Within DFT (r2SCAN), RbNaMg2As2 (P4mm) is found to have an average volume per atom of 27.0 Å^3/atom.

YPd3Au4 (Immm) was studied in DFT (r2SCAN), where its average volume per atom equals 17.4 Å^3/atom.

Within r2SCAN+rVV10, Au2InAlTe4 (I-4) is found to have an average volume per atom of 31.1 Å^3/atom.

monoclinic C$_{8}$H$_{4}$F$_{4}$O (No. 14) was studied in r2SCAN+rVV10, where its average volume per atom equals 10.3 Å^3/atom.

Within SevenNet-l3i5 (machine-learned potential), cubic Au$_{4}$PtY (No. 216) is found to have an average volume per atom of 19.7 Å^3/atom.

tetragonal ordered Cd$_{0.5}$Hg$_{0.5}$Te (No. 115) (m/n superlattice, m = 3, n = 3) was studied in PET-MAD-S 1.6 (machine-learned potential), where its average volume per atom equals 35.4 Å^3/atom.

Within r2SCAN+U, monoclinic LiV$_{3}$O$_{13}$P$_{3}$ (No. 11) is found to have an average volume per atom of 11.9 Å^3/atom.

hexagonal ZnHf$_{2}$N (No. 194) (P = 1.5 GPa) was studied in hybrid DFT (HSE06), where its average volume per atom equals 15.6 Å^3/atom.